Computed values

silver subfluoride (Ag2F) (space group P-3m1); r2SCAN; cell volume (Z = 1) 44.52 Å³
UPd2Si2 (space group I4/mmm); r2SCAN; cell volume (Z = 2) 170.8 Å³